Calculated properties

In3S (R-3m), on the lattice of In3Se by r2SCAN (remark: doubtful) => in-plane Drude plasma frequency 5.133 eV
cerussite (PbCO3) (Pnma), Li on Pb's site by r2SCAN with HSE06 band edges (remark: further charges may be stable) => unpaired-spin count for q = 0 1, unpaired-spin count for q = -1 0.00
SrTm2O4(100) surface (No. 62), half a layer of Sr termination above O, from the bulk band edges by HSE06 (remark: 4f levels left out) => E_vac − E_VBM 4.28 eV
Al3PAs2 (I-4m2), neutral H interstitial, 30-atom cell, from the pure elements by r2SCAN+D3(BJ) (remark: doubtful: the run may have ended in a false, metastable or unconverged electronic or spin state) => E_f 2.21 eV
Ag2Ga2TeSe3 (No. 5), nitrogen-on-tellurium substitution (N_Te) by HSE06 => (−/0) level relative to the valence band maximum 0.04 eV, (−/0) level's depth below the conduction band minimum 1.33 eV
Ba2Zn3In4Al (No. 115) by r2SCAN => real permittivity ε′ at 633 nm -2.6, imaginary part of the dielectric function at 633 nm 21
Al2SeO6 (No. 58), hole transport by r2SCAN + spin-orbit coupling => S at carrier concentration 1e+18 cm⁻³ and T = 300 K 585 μV/K, S at carrier concentration 1e+19 cm⁻³ and T = 300 K 388 μV/K, S at carrier concentration 1e+20 cm⁻³ and T = 300 K 199 μV/K, S at carrier concentration 1e+21 cm⁻³ and T = 300 K 63 μV/K
Ba8Hf3Sb4O24 (No. 139) by r2SCAN => Sb 5p orbital occupancy per atom 1.1, barycentre of the filled part of the Sb 5p band referenced to the valence band edge Ev -4.35 eV, O 2p orbital occupancy per atom 5.2, barycentre of the filled part of the O 2p band referenced to the valence band edge Ev -1.86 eV